[HSE] Na2PdSe2 in Cmc2_1: calculated least direct gap = 2.10 eV
[HSE] KLuHgTe3 in R-3m: calculated least direct gap = 1.34 eV
[HSE] Cs2TeI5Br in I4mm: calculated least direct gap = 2.23 eV
[HSE] NaSr2SbS4 in Cm: calculated least direct gap = 1.98 eV
[HSE] LuRhO3 in Pnma: calculated least direct gap = 2.82 eV [lab value: band gap = 2.2 eV (perovskite, approximate)]
[HSE] Rb2NaTlF6 in Fm-3m: calculated least direct gap = 5.68 eV
[HSE] defect chalcopyrite CdGa2Se4: calculated least direct gap = 2.40 eV [lab value: smallest direct gap = 2.32 eV (thiogallate, 300 K, allowed transition, optical)]
[r²SCAN] LiCrS2 in P-3m1: calculated least direct gap = 1.85 eV
[HSE] Al3PS3 in Pmm2: calculated least direct gap = 2.60 eV
[HSE] HfSeS in P2_1/m: calculated least direct gap = 1.61 eV, calculated band gap with spin-orbit coupling = 1.31 eV
[HSE] RbNaIn2Te4 in I-4: calculated least direct gap = 1.61 eV
[HSE] RbKO in P-62m: calculated least direct gap = 3.29 eV